DFT results

Q: What does r²SCAN+rVV10 give for Cs2MnNp2S6 in C2/m?
A: The net moment per formula unit is 0.00 μB.